Computed values

Q: What does r2SCAN+rVV10 with HSE06 band edges give for N on Se's site in rock-salt PbSe (space group Fm-3m)?
A: The E(0/-1) - E_VBM is 0.00 eV and the E_CBM - E(0/-1) is 0.72 eV.

Q: What does r²SCAN give for LaBi₂O₄I (space group P4/mmm, No. 123)?
A: The mean La Bader volume is 17.6 Å³, the mean Bi Bader volume is 21.0 Å³, the mean O Bader volume is 14.1 Å³ and the mean I Bader volume is 41.5 Å³.

Task: estimate the r2SCAN+D3(BJ) result for BNbO₄ (space group F4̄3m, No. 216) (+2% (001) biaxial strain).
Answer: lowest optical phonon frequency at Γ (imaginary shown as negative) 36.67 cm⁻¹, average high-frequency dielectric constant 2.703, directionally averaged long-wavelength refractive index 1.644 and birefringence (n_e − n_o) -0.034

Task: estimate the r²SCAN result for MgGeP₂ (space group P4̄m2, No. 115) (calculated at 300 K).
Answer: lattice thermal conductivity along the a axis within a single 100 nm grain 17 W/mK, phonon thermal conductivity in the b direction inside one 100 nm grain 17 W/mK and intragrain lattice thermal conductivity along c for a grain size of 100 nm 8.8 W/mK

Q: What does r2SCAN+rVV10 give for melt-quenched amorphous Si₀.₇₄Mg₀.₁₈B₀.₀₈O₁.₄₁N₀.₂₅ (remark: a learned potential made the glass; the cells have voids)?
A: The mean Born charge of B is 2.00 e, the mean Born charge of Mg is 2.04 e, the mean Born charge of N is -1.98 e, the mean Born charge of O is -1.72 e and the mean Born charge of Si is 3.23 e.

Q: What does r²SCAN give for a neutral missing silver atom (VAg) (site 1 of 2) in Ag₂ZnAsS₄ (space group I4̄, No. 82) (32-atom simulation cell)?
A: The mean density of states in a window of roughly ±0.4 eV centred on E_F is 0.309 states/eV per atom.

Q: What does HSE give for the (010) surface of La2ZnTiO6 (space group P21/c) (5.6 Å film)?
A: The γ_surf is 1.0 J m-2.

Q: What does r²SCAN give for the (332) surface of NbW8 (space group I4/mmm)?
A: The γ_surf is 3.6 J m-2.